DFT results

Calculations on Sr2Ag(BO3)2 (C2/m) (at 600 K) with r²SCAN yield a lattice thermal conductivity (κ_l) along [100] of 0.81 W m-1 K-1, a κ_ph ∥ b of 1.8 W m-1 K-1 and a κ_ph ∥ c of 1.6 W m-1 K-1.
With r²SCAN, we obtain for Ba2Zn2Si3 (Cmcm) an absorption cross section per unit volume of a small sphere in water from 400 to 700 nm of 11 μm²/μm³ and an absorption cross section per unit volume of a small sphere in water from 700 to 1350 nm of 4.9 μm²/μm³.
Calculations on C15H11ClN2O3 (P-1) with r²SCAN+rVV10 yield a m_e* of 8.50 mₑ.
With rVV10, we obtain for HfSn2S6 (R-3) a calculated band gap E_g of 0.33 eV.